DFT results

With r2SCAN, we obtain for Cu2Ir (space group P-3m1) an absorption cross section per unit volume of a small sphere in water from 400 to 700 nm of 14 μm²/μm³ and an absorption cross section per unit volume of a small sphere in water from 700 to 1350 nm of 4.0 μm²/μm³.